When SrCaAu4 (P6/mmm) is calculated with r²SCAN, the energy above hull (E_hull) is 5 meV per atom, the E_coh is 3.70 eV atom⁻¹, the electronic density of states at the Fermi level N(EF) is 0.29 per eV per atom, the γ_bare is 4.14 mJ/(mol K²), the crystal density is 10.55 g/cm3 and the formation energy per atom including spin-orbit coupling is -0.766 eV atom⁻¹.

When Mo3C2H (P63/mmc, no. 194) is calculated with r²SCAN, harmonic, the ω_upper/ω_lower of the lowest phonon gap (r2SCAN, 1 if none) is 1.44, the zero-point energy (r2SCAN) is 87.9 meV per atom and the S_vib(298 K, r2SCAN) is 85.8 J/(mol K).

We ran r²SCAN+rVV10 on Cs2SnSe3 (C2/m, no. 12) and found that its vibrational contribution to the entropy at 50 K is 77.4 J/(mol K), its vibrational contribution to the entropy at 100 K is 151.8 J/(mol K), its vibrational contribution to the entropy at 200 K is 244.2 J/(mol K), its vibrational contribution to the entropy at 298 K is 301.2 J/(mol K), its vibrational contribution to the entropy at 600 K is 404.4 J/(mol K) and its vibrational contribution to the entropy at 1000 K is 480.6 J/(mol K).

When Ti3BO (Cmcm, no. 63) is calculated with r²SCAN, harmonic, the ω_upper/ω_lower of the lowest phonon gap (r2SCAN, 1 if none) is 1.03, the zero-point energy (r2SCAN) is 64.4 meV per atom and the S_vib(298 K, r2SCAN) is 85.5 J/(mol K).

When BaNi5Si2 (Immm, no. 71) is calculated with r²SCAN, the energy above hull (E_hull) is 136 meV per atom, the E_coh is 4.65 eV atom⁻¹, the electronic density of states at the Fermi level N(EF) is 0.58 per eV per atom, the γ_bare is 10.88 mJ/(mol K²) and the crystal density is 6.75 g/cm3.

When RhPdZnIn (F-43m, no. 216) is calculated with r²SCAN, the energy above hull (E_hull) is 36 meV per atom, the E_coh is 3.87 eV atom⁻¹, the electronic density of states at the Fermi level N(EF) is 0.53 per eV per atom, the γ_bare is 5.04 mJ/(mol K²) and the crystal density is 10.57 g/cm3.

We ran r²SCAN on Hf3V2Ga3 (P63/mcm, no. 193) and found that its energy above hull (E_hull) is 0.0 meV per atom, its E_coh is 5.11 eV atom⁻¹, its electronic density of states at the Fermi level N(EF) is 0.35 per eV per atom, its γ_bare is 6.48 mJ/(mol K²), its crystal density is 10.17 g/cm3 and its formation energy per atom including spin-orbit coupling is -0.497 eV atom⁻¹.

We ran r²SCAN on CoRh3 (P-6m2, no. 187) and found that its energy above hull (E_hull) is 42 meV per atom, its E_coh is 5.23 eV atom⁻¹, its electronic density of states at the Fermi level N(EF) is 1.11 per eV per atom, its γ_bare is 10.52 mJ/(mol K²) and its crystal density is 11.56 g/cm3.

We ran r²SCAN, harmonic on TlBa2Sr2V3O12 (I41/acd, no. 142) and found that its ω_upper/ω_lower of the lowest phonon gap (r2SCAN, 1 if none) is 1.22, its zero-point energy (r2SCAN) is 61.4 meV per atom and its S_vib(298 K, r2SCAN) is 502 J/(mol K).

We ran r²SCAN on Y3Al3Ge2 (Cmcm, no. 63) and found that its energy above hull (E_hull) is 85 meV per atom, its E_coh is 4.51 eV atom⁻¹, its electronic density of states at the Fermi level N(EF) is 0.39 per eV per atom, its γ_bare is 7.36 mJ/(mol K²) and its crystal density is 4.65 g/cm3.

We ran r²SCAN on Gd3Sc5O12 (Ia-3d) and found that its vibrational contribution to the entropy at 50 K is 26 J/(mol K), its vibrational contribution to the entropy at 100 K is 102 J/(mol K), its vibrational contribution to the entropy at 200 K is 268 J/(mol K), its vibrational contribution to the entropy at 298 K is 412 J/(mol K), its vibrational contribution to the entropy at 600 K is 716 J/(mol K) and its vibrational contribution to the entropy at 1000 K is 960 J/(mol K).

When Ba2PdAl3 (P63/mmc, no. 194) is calculated with r²SCAN, the energy above hull (E_hull) is 104 meV per atom, the E_coh is 3.57 eV atom⁻¹, the electronic density of states at the Fermi level N(EF) is 0.56 per eV per atom, the γ_bare is 7.92 mJ/(mol K²) and the crystal density is 5.01 g/cm3.

We ran r²SCAN on Ca2MgIn8 (P4/mmm, no. 123) and found that its energy above hull (E_hull) is 51 meV per atom, its E_coh is 2.58 eV atom⁻¹, its electronic density of states at the Fermi level N(EF) is 0.43 per eV per atom, its γ_bare is 11.2 mJ/(mol K²) and its crystal density is 5.91 g/cm3.

We ran r²SCAN+rVV10 on In4SnTe5 (I4/mmm, no. 139) and found that its energy above hull (E_hull) is 47 meV per atom, its E_coh is 3.02 eV atom⁻¹, its electronic density of states at the Fermi level N(EF) is 0.50 per eV per atom, its γ_bare is 11.7 mJ/(mol K²), its crystal density is 6.71 g/cm3 and its formation energy per atom including spin-orbit coupling is -0.354 eV atom⁻¹.

We ran r²SCAN on La2Fe2O3S2 (I4/mmm, no. 139) and found that its vibrational contribution to the entropy at 50 K is 21.6 J/(mol K), its vibrational contribution to the entropy at 100 K is 75.6 J/(mol K), its vibrational contribution to the entropy at 200 K is 175.5 J/(mol K), its vibrational contribution to the entropy at 298 K is 250.2 J/(mol K), its vibrational contribution to the entropy at 600 K is 396.0 J/(mol K) and its vibrational contribution to the entropy at 1000 K is 508.5 J/(mol K).

We ran r²SCAN on SrEuTl2 (P4/mmm) and found that its energy above hull (E_hull) is 0.0 meV per atom, its E_coh is 2.56 eV atom⁻¹, its electronic density of states at the Fermi level N(EF) is 0.60 per eV per atom, its γ_bare is 5.64 mJ/(mol K²), its crystal density is 8.33 g/cm3 and its formation energy per atom including spin-orbit coupling is -0.580 eV atom⁻¹.

We ran r²SCAN+U on CuMnAm2O6 (P21/c, no. 14) and found that its energy above hull (E_hull) is 99 meV per atom, its electronic density of states at the Fermi level N(EF) is 0.24 per eV per atom, its γ_bare is 5.6 mJ/(mol K²), its crystal density is 10.03 g/cm3 and its formation energy per atom including spin-orbit coupling is -2.456 eV atom⁻¹.

When Tl3Ce3GeS8 (R-3m, no. 166) is calculated with r²SCAN+rVV10, the energy above hull (E_hull) is 121 meV per atom, the E_coh is 4.59 eV atom⁻¹, the electronic density of states at the Fermi level N(EF) is 0.91 per eV per atom, the γ_bare is 32.2 mJ/(mol K²), the crystal density is 5.41 g/cm3 and the formation energy per atom including spin-orbit coupling is -1.311 eV atom⁻¹.

We ran r²SCAN on Rh4Ir4Pt (I4/mmm) and found that its energy above hull (E_hull) is 31 meV per atom, its E_coh is 6.22 eV atom⁻¹, its electronic density of states at the Fermi level N(EF) is 1.15 per eV per atom, its γ_bare is 24.39 mJ/(mol K²), its crystal density is 18.01 g/cm3 and its formation energy per atom including spin-orbit coupling is -0.017 eV atom⁻¹.

We ran r²SCAN on BaSnSi3O9 (P-6c2) and found that its heat capacity at constant volume (50 K) is 39 J/(mol K), its heat capacity at constant volume (100 K) is 94 J/(mol K), its heat capacity at constant volume (200 K) is 176 J/(mol K), its heat capacity at constant volume (298 K) is 230 J/(mol K), its heat capacity at constant volume (600 K) is 304 J/(mol K) and its heat capacity at constant volume (1000 K) is 330 J/(mol K).

We ran self-consistent phonons (a learned potential corrected by r²SCAN+rVV10, on DFT's structure as the potential relaxed it when warm) on Mg5Pd5Sb (P3m1, no. 156) (temperature: 300) and found that its lattice vibrational entropy at T = 300 K (SCPH, ML force field corrected to r2SCAN) is 364 J/(mol K), its dynamical stabilization temperature (SCPH, r2SCAN-corrected potential) is 0.0 K and its anharmonicity measure σ^A at 300 K without zero-point motion (SCPH, r2SCAN-corrected potential) is 0.21.

When ScPd2Pt5 (I4/mmm, no. 139) is calculated with r²SCAN, the energy above hull (E_hull) is 0.0 meV per atom, the E_coh is 5.66 eV atom⁻¹, the electronic density of states at the Fermi level N(EF) is 1.01 per eV per atom, the γ_bare is 19.04 mJ/(mol K²), the crystal density is 16.57 g/cm3 and the formation energy per atom including spin-orbit coupling is -0.563 eV atom⁻¹.

When Sr3Cu4Ga4 (I-43m, no. 217) is calculated with r²SCAN, the energy above hull (E_hull) is 69 meV per atom, the E_coh is 3.24 eV atom⁻¹, the electronic density of states at the Fermi level N(EF) is 0.56 per eV per atom, the γ_bare is 14.5 mJ/(mol K²) and the crystal density is 5.82 g/cm3.

When Sc3SiN (P4/mbm, no. 127) is calculated with r²SCAN, the energy above hull (E_hull) is 66 meV per atom, the E_coh is 5.55 eV atom⁻¹, the electronic density of states at the Fermi level N(EF) is 0.60 per eV per atom, the γ_bare is 7.10 mJ/(mol K²) and the crystal density is 3.60 g/cm3.